Simulation summary

According to HSE06 hybrid DFT, cubic In5PdS8 in F-43m has a calculated band gap of 0.00 eV. At the r2SCAN meta-GGA level, hexagonal CLa2N2O2 in P6_3/mmc shows a distance to the next valence band of 0.00 eV. At the r2SCAN meta-GGA level, orthorhombic O4PdRu in Cmmm shows a colour CIELAB (L*) of 73, a colour CIELAB (a*) of -6, a colour CIELAB (b*) of -5 and a colour CIELAB (C*) of 8. According to r2SCAN meta-GGA, tetragonal BiPd14Y in P4/mmm has a permittivity at 633 nm (ε1) of -7.9 and a permittivity at 633 nm (ε2) of 19. According to r2SCAN+rVV10, zinc selenide (100)/CuBS2 (110) has a work of separation of 0.320 J/m², a shortest distance across of 2.38 Å and an interface dipole of 0.591 eV. According to r2SCAN with HSE06 band edges, silicon (110) contacted by nickel monoaluminide (remark: this method failed its lab check) has an electron barrier of 0.51 eV and a hole barrier of 0.61 eV. At the r2SCAN + SOC level, LaBi5O9 in Cm (remark: The undoped crystal's own electrons and holes change the coefficient by 10 μV/K or more up to 10¹⁸ per cm³ at 900 K, and the second set's often at heavier doping and lower temperature too. Those values hang on the gap, and on giving electrons and holes the same relaxation time. r2SCAN usually makes a gap too narrow. HSE06 gives these bands a gap of 2.06 eV) shows a undoped conductivity over relaxation time (900 K) of 0.0011 ×10¹⁸ per Ω m s. According to r2SCAN+rVV10, Fm-3m Co2MnSi(211) on C2/c Y2SiO5(11-1) has a shortest distance across of 1.97 Å and an interface dipole of 1.46 eV. At the r2SCAN meta-GGA level, trigonal N3Pm2Pr in P-3m1 shows an electron density of states mass of 0.38 m_e, an effective density of conduction states at 300 K of 5.9e+18 per cm³, a distance to the next conduction band of 3.16 eV, a hole mass of 0.44 m_e, a hole density of states mass of 1.2 m_e and an effective density of valence states at 300 K of 3.3e+19 per cm³. According to r2SCAN+U, tetragonal F3FeIn in I4/mcm has a volume of 14.6 Å³ per atom. According to r2SCAN meta-GGA, the (112) face of tetragonal LaLiMg2 in P4/nmm has a work function of 3.20 eV. According to r2SCAN+U, CrSnF5 in Immm has a sizes of spin moments (with spin-orbit coupling, Cr) of 2.40 μB. According to HSE06 hybrid DFT, monoclinic H2MgO4Sn in C2/m has a calculated band gap of 4.84 eV. According to r2SCAN+rVV10, cubic Ge6Mg3Sb8 in P4_332 has an energy above hull of 56 meV/atom, a cohesive energy of 3.16 eV/atom, a density of 4.89 g/cm³ and a formation energy with spin-orbit coupling of -0.088 eV/atom. At the r2SCAN+rVV10 level, monoclinic Cu2GeSTe3Zn in Cm shows a volume of 24.4 Å³ per atom. According to DFT (PBEsol), Mn4STe3 in R3m (remark: not the ground state) has a density of states within about 0.2 eV of the Fermi level of 0.650 states/eV per atom, a spin polarisation near the Fermi level of -41.83 % and a largest spin moment on one atom of 4.307 μB. According to HSE06 hybrid DFT, trigonal PtSn2Te6 in P-3m1 (biaxial ε_∥ = -3.6%, (10-10) plane) has a density of states within about 0.2 eV of the Fermi level of 0.271 states/eV per atom. At the r2SCAN shifted to the HSE06 gap level, NaCeS2 in R-3m shows a refractive index at long wavelengths of 2.07, an electronic permittivity of 4.30, a refractive index at 589 nm of 2.15, a birefringence at long wavelengths of 0.121, a birefringence at 589 nm of 0.147 and a Abbe number of 17. At the HSE06 hybrid DFT level, BiTiAsO5 in P-1 shows a calculated band gap of 3.40 eV. At the HSE06 hybrid DFT level, Ba6TeSe2S3 in C2/m shows a calculated least direct gap of 2.56 eV, a calculated band gap with spin-orbit coupling of 2.37 eV and a calculated least direct gap with spin-orbit coupling of 2.42 eV. According to r2SCAN meta-GGA, MgIrPtAl in F-43m has a permittivity at 633 nm (ε1) of -5.4 and a permittivity at 633 nm (ε2) of 18. According to r2SCAN with HSE06 band edges, interstitial Te in La2O2Te in I4/mmm (in the growth that favours it most) has a formation energy with Fermi level in mid gap of 2.22 eV. At the r2SCAN meta-GGA level, tetragonal Cu4Si3Sr2Zn in P-4m2 shows a permittivity at 633 nm (ε1) of -6.7 and a permittivity at 633 nm (ε2) of 12. At the r2SCAN meta-GGA level, triclinic MoNb2O8 in P1 shows an elastic constant (C45) of 0.0 GPa, an elastic constant (C46) of 0.0 GPa and an elastic constant (C56) of -1.6 GPa. According to r2SCAN+rVV10 with HSE06 band edges, interstitial Li in 1T-PtS2 in P-3m1 (in the growth that favours it most) has a formation energy with Fermi level at valence band top (charge +1) of -0.06 eV and a formation energy with Fermi level at valence band top (charge 0) of 1.14 eV. According to DFT (PBEsol), rhombohedral Hf2InN in R3m (remark: without LO-TO splitting) has a highest zone-center phonon of 534 cm⁻¹. According to r2SCAN+rVV10, monoclinic C8H6Br2HgN4 in P2_1/c has an elastic constant (C46) of 0.1 GPa. According to HSE06 hybrid DFT, the (110) face of tetragonal AlIr2W in P4/mmm (thickness t = 6.0 Å) has a density of states within about 0.2 eV of the Fermi level of 0.580 states/eV per atom. According to r2SCAN meta-GGA, MoPd2Cu in P4/mmm has a resistivity times mean free path along worst axis of 10.5 ×10⁻¹⁶ Ω m². According to r2SCAN meta-GGA, BiInO4 in P2/c has an elastic constant (C46) of -1.9 GPa. At the r2SCAN meta-GGA level, cubic MnRhRuSb in F-43m shows a unscreened plasma energy of free electrons of 4.07 eV, a lowest plasmon of 18.17 eV, a sunlight absorbed by an opaque piece of 52 %, a daylight through a 10 nm film of 28 % and a mean interband ε2 from 800 to 2500 nm of 16. According to r2SCAN+rVV10, cubic AgTe3 in Im-3m has a density of 7.27 g/cm³, an energy above competing phases of 11 meV/atom, a cohesive energy of 2.69 eV/atom and a states at Fermi level of 0.61 per eV per atom.